First-principles data

DFT-r2SCAN predicts that a neutral In vacancy defect (Vac_In) (site 3 of 6) in In2NP [Cm, no. 8] (supercell of 36 atoms) has a max. displacement of host atoms of 0.409 Å.
DFT-PBEsol predicts that neutral Li in an interstitial position (Li_i) in H2MnAsO5 [C2/c, no. 15] (supercell of 36 atoms) (remark: not the ground state) has a max. displacement of host atoms of 0.228 Å.